First-principles data

ScIrAu2 (P4/mmm) by r2SCAN meta-GGA → ΔHf -0.61 eV per atom
Zr2VZn (P4/mmm) by r2SCAN meta-GGA → ε1 at 633 nm 4.3, ε2 at 633 nm 20
Zn5S2Se3 (Cm), P substituting for Se (site 2 of 3), 1 in 9 by PET-OMat-S+D3(BJ) (machine-learned potential) → substitution energy E_sub 1.67 eV
Ni7Sn (P-6m2), -1.2% biaxial strain in the (0001) plane by DFT (PBEsol) → net spin moment 0.28 μ_B/atom
Y4Ga2O9 (P2_1/c), hydrogen interstitial by HSE06 hybrid DFT → ε(+1/−1) − Ev 3.60 eV, Ec − ε(+1/−1) 1.73 eV
AgScTe2O8 (Cmmm), at a temperature of 300 K by r2SCAN meta-GGA → frequency below which phonons contribute 50% of κL in 100 nm grains 92 cm-1, frequency below which phonons contribute 90% of κL in 100 nm grains 252 cm-1
Li4FeZrO6 (C2) by r2SCAN+U → energy above hull (E_hull) 39 meV/atom, theoretical density 3.98 g/cm^3
BaRh2GaGe (I4mm) by r2SCAN meta-GGA → mean Bader charge on barium atoms 1.29 e, mean Bader charge on rhodium atoms -0.65 e, mean Bader charge on gallium atoms 0.09 e, mean Bader charge on germanium atoms -0.09 e
Sc2PbSnO6 (R3), +3% biaxial (0001) strain at constant perpendicular cell length by r2SCAN meta-GGA → lowest ω_opt(Γ) (< 0 if imaginary) 68.08 cm-1
B11 TiAu by MN15-L → mean density of states in a window of roughly ±0.2 eV centred on EF 0.496 states/eV per atom, mean carrier speed at the Fermi energy 4.461 10⁵ m/s
K2TlPO4 (Imm2) by DFT (PBEsol) (remark: doubtful) → hole effective mass mh* harmonically averaged over directions 1.310 m_0
DyMnNi4 (F-43m), u: 7.6, j: 1.3, double counting: fixed, bands: r2scan, kelvin: 600 by r2SCAN+DMFT at 600 K with U = 7.6 eV, J = 1.3 eV and a fixed double counting → relative change in ρ at one-tenth of the assumed scattering rate 67 %